## AlCoCuTi (F-43m), at the lattice parameters of TiIrCoAl
HSE06 results
minimum optical phonon frequency ω_min at the Γ point (imaginary modes negative): 172.0 cm-1

## MgC2 (P4_2/mnm)
PBEsol results
minimum optical phonon frequency ω_min at the Γ point (imaginary modes negative): -104.8 cm-1
average high-frequency dielectric constant: 4.302
static refractive index n(0) averaged over directions: 2.074
optical anisotropy Δn (n_e − n_o): -0.171

## InTi2Sb3 (P-4m2)
PET-OMAD-S (machine-learned potential) results
minimum optical phonon frequency ω_min at the Γ point (imaginary modes negative): 63.22 cm-1

## Al7Ni2Nb2Ta (Cm)
PET-OMat-S (machine-learned potential) results
minimum optical phonon frequency ω_min at the Γ point (imaginary modes negative): 99.03 cm-1

## Al2SSe2 (Imm2)
PBEsol results
minimum optical phonon frequency ω_min at the Γ point (imaginary modes negative): 84.10 cm-1
average high-frequency dielectric constant: 5.824
static refractive index n(0) averaged over directions: 2.413

## PtIr2Zr (P4/mmm)
HSE12s results
minimum optical phonon frequency ω_min at the Γ point (imaginary modes negative): 138.0 cm-1

## YFrO2 (P6_3/mmc)
r²SCAN+D3(BJ)-ATM results
minimum optical phonon frequency ω_min at the Γ point (imaginary modes negative): 34.24 cm-1
average high-frequency dielectric constant: 4.040
static refractive index n(0) averaged over directions: 2.010
optical anisotropy Δn (n_e − n_o): -0.064

## ilmenite-type TiZnO3
SevenNet-0 (machine-learned potential) results
minimum optical phonon frequency ω_min at the Γ point (imaginary modes negative): 121.0 cm-1

## chalcopyrite MgGeP2, +1.5% [100]/[001] shear strain
HSE06 results
minimum optical phonon frequency ω_min at the Γ point (imaginary modes negative): 115.0 cm-1

## IrTeCl (P3m1)
rev-vdW-DF2 results
minimum optical phonon frequency ω_min at the Γ point (imaginary modes negative): 146.4 cm-1
average lattice thermal conductivity at 300 K: 10.93 W/mK
lattice thermal conductivity perpendicular to the c axis at 300 K: 15.58 W/mK
lattice thermal conductivity parallel to c (300 K): 1.642 W/mK
orientation-averaged phonon thermal conductivity at 300 K for isotopically pure material: 11.08 W/mK

## B3AlP3As (Amm2)
HSE06 results
minimum optical phonon frequency ω_min at the Γ point (imaginary modes negative): 79.04 cm-1

## Ta2WTi (Fm-3m), on the lattice of Ta2WCu
HSE06 results
minimum optical phonon frequency ω_min at the Γ point (imaginary modes negative): 129.1 cm-1

## Cu2IrAg (P4/mmm)
PBEsol results
minimum optical phonon frequency ω_min at the Γ point (imaginary modes negative): 24.52 cm-1

## Li2MgPbSe3S (P1)
PET-OMAD-S (machine-learned potential) results
minimum optical phonon frequency ω_min at the Γ point (imaginary modes negative): 58.38 cm-1

## IrEuGe2 (R-3m)
r2SCAN results
remark: doubtful: differences from other cells or methods may come from unequal k-meshes, smearings or other settings
minimum optical phonon frequency ω_min at the Γ point (imaginary modes negative): 77.38 cm-1

## InSeF (C2/m)
SevenNet-l3i5+D3(BJ) (machine-learned potential) results
minimum optical phonon frequency ω_min at the Γ point (imaginary modes negative): 40.51 cm-1

## Sn8PtCu (C222)
HSE06 results
minimum optical phonon frequency ω_min at the Γ point (imaginary modes negative): 39.77 cm-1

## Ga4Al3Sb7 (R3m)
r2SCAN results
minimum optical phonon frequency ω_min at the Γ point (imaginary modes negative): 28.63 cm-1
average lattice thermal conductivity at 300 K: 32.14 W/mK
lattice thermal conductivity perpendicular to the c axis at 300 K: 36.10 W/mK
lattice thermal conductivity parallel to c (300 K): 24.21 W/mK
orientation-averaged phonon thermal conductivity at 300 K for isotopically pure material: 32.83 W/mK

## Hg3Se2Te (Imm2)
PET-MAD-S 1.6 (machine-learned potential) results
minimum optical phonon frequency ω_min at the Γ point (imaginary modes negative): 21.15 cm-1

## Zn2Li2Ca (I4/mmm)
HSE06 results
minimum optical phonon frequency ω_min at the Γ point (imaginary modes negative): -69.28 cm-1

## In4AuPd (P4/mmm)
PET-OMat-S (machine-learned potential) results
minimum optical phonon frequency ω_min at the Γ point (imaginary modes negative): 69.97 cm-1

## SnSc2SrO6 (R3), pressure: 4 GPa
r2SCAN results
minimum optical phonon frequency ω_min at the Γ point (imaginary modes negative): 122.8 cm-1
average high-frequency dielectric constant: 4.087
static refractive index n(0) averaged over directions: 2.022
optical anisotropy Δn (n_e − n_o): -0.069

## polar orthorhombic ZrO2, +0.5% biaxial strain parallel to (010)
PBEsol results
minimum optical phonon frequency ω_min at the Γ point (imaginary modes negative): 123.5 cm-1
average high-frequency dielectric constant: 5.519
static refractive index n(0) averaged over directions: 2.349
experiment: unstrained ZrO2 (phase not stated): electronic permittivity = 4.8 (from refractive index squared), refractive index = 2.2 (at 633 nm)

## CuAuSr2 (Fm-3m)
r2SCAN results
minimum optical phonon frequency ω_min at the Γ point (imaginary modes negative): 54.76 cm-1
electron-phonon coupling constant λ: 0.431
mean free path l_e of conduction electrons at 300 K: 7.263 nm